| Compound | Symmetry | Theory | V/N [Å^3/atom] |
|---|---|---|---|
| InAg2ScO4 | #164 | DFT (LDA) | 13.8 |